First-principles data

[r2SCAN+rVV10] amorphous TiO₂-Nb₂O₅-Bi₂O₃-SiO₂ (14.1 mol% Nb₂O₅, 8.6 mol% Bi₂O₃ and 6.1 mol% SiO₂, balance TiO₂) (remark: a learned potential made the glass): mass density ρm = 4.858 g/cc, E = 92.792 GPa, mean cation coordination number = 5.617, avg. bond length = 2.000 Å, energy of formation from the elements = -2.949 eV/atom